First-principles data

GGA-PBE predicts that zinc-blende ZnS (space group F-43m) has a theoretical band gap E_g of 2.0 eV. Experiment gives it a band gap of 3.7 eV (zincblende, 300 K).

HSE predicts that AuBi3Cs4 (space group P2_1, monoclinic) has a theoretical smallest direct gap of 1.03 eV.

r2SCAN+D4 gives Cu2SO4 (space group P-421c) a net magnetization of 0.0 μ_B/atom.

r²SCAN predicts that AgF6GaTl2 (space group R-3m, rhombohedral) has an average volume per atom of 17 Å³ per atom.

GGA-PBEsol gives Ti2TaNbC4 (space group P4/mmm) (on the lattice of Hf2TaNbC4) a bulk resistivity at room temperature of 29 micro-ohm cm.

PET-OMat-S (machine-learned potential) predicts that Fe3NiO4 (space group Pmmm) (+1% biaxial strain in the (001) plane) has a strain energy per atom of 1.225 meV/atom and an avg. in-plane stress (+ = tension) of 1.854 GPa.

GGA-PBEsol predicts that B substituting for C (next to 6 Ta) in Ta3TiC4 (space group Pm-3m) (1 in 16) has a substitution energy E_sub of 0.2 eV.

GGA-PBEsol predicts that Ag3Al (space group Fm-3m) has a theoretical band gap E_g of 0.0 eV.

GGA-PBEsol gives Ca3Cd2In (space group P4/mmm, tetragonal) an e-ph-limited resistivity at 300 K, minimised over current direction of 16.65 micro-ohm cm, a ratio of the resistivity along the least conductive direction to that along the most conductive of 1.25, a ρ_ph(77 K) from Ziman's resistivity formula of 4.05 micro-ohm cm, a phonon-limited (1/ρ)(dρ/dT) at T = 300 K of 0.34 % per K, a Drude scattering time τ at 300 K of 8.8 fs and a ħω_p (PBEsol) of 5.59 eV.

r2SCAN+rVV10 predicts that orthorhombic BaGe2 has a mass per unit volume of 5.22 g/cm^3, an E_compound − E_competing phases of -48 meV/atom and a crystal binding energy relative to isolated atoms of 4.09 eV/atom. As measured, it has a density of 5.14 g/cm³ (orthorhombic BaSi2 type).

r2SCAN with spin-orbit coupling predicts that GeSe2Tl2 (space group R-3m, rhombohedral) has an E_g (r2SCAN+SOC) of 0.00 eV and a topological bandgap E_g from r2SCAN of 0.00 eV.

GGA-PBE predicts that Cr6GeSe (space group Pm-3, cubic) has a shear modulus of 111 GPa and a Young's modulus E of 285 GPa.

PET-OMat-S (machine-learned potential) gives Ag2IrPt (space group P4/mmm, tetragonal) (remark: without LO-TO splitting) a highest optical phonon frequency at Γ of 174 cm^-1.

HSE gives Li3O4U (space group I4/mmm, tetragonal) a net magnetization of 0.0 μ_B/atom.

r2SCAN+U+rVV10 predicts that MnTiI4 (space group P2/m) has a theoretical smallest direct gap of 2.12 eV.

r²SCAN gives CsRb(SCN)2 (space group P1) a theoretical band gap E_g of 4.5 eV.

r²SCAN gives GeMoSi (space group P4/nmm, tetragonal) an average volume per atom of 15 Å³ per atom.

r²SCAN predicts that KO4RbW (space group Cmcm, orthorhombic) has a ΔH_f of -2.4 eV/atom.

PET-MAD-S 1.6 (machine-learned potential) gives Ti4C3N (space group Pm-3m) an average volume per atom of 10 Å³ per atom.

HSE gives ClKSeSn (space group Pmn2_1, orthorhombic) a theoretical smallest direct gap of 1.36 eV and a theoretical E_gap with SO coupling of 1.31 eV.

GGA-PBEsol predicts that Na2Se2Sr (space group P-3m1, trigonal) has a mass per unit volume of 3.57 g/cm^3.

GGA-PBE predicts that B4DyNi4 (space group R-3m, rhombohedral) has a shear modulus of 102 GPa and a Young's modulus E of 264 GPa.

GGA-PBE gives Al4MgPt4 (space group R-3m, rhombohedral) a mass per unit volume of 10.56 g/cm^3, an E_compound − E_competing phases of 62 meV/atom, a crystal binding energy relative to isolated atoms of 5.07 eV/atom and a N(E_F) of 0.44 per eV per atom.

r2SCAN+rVV10 gives ClInSe (space group P2_1/m, monoclinic) a ΔH_f of -1.0 eV/atom.